First-principles data

Task: estimate the r2SCAN+rVV10 result for rhombohedral U3CdRb2S8 (R3m).
Answer: effective density of valence states at 300 K 8.2e+20 per cm³, distance to the next valence band of its spin 0.00 eV and distance to the valence top of the other spin 1.62 eV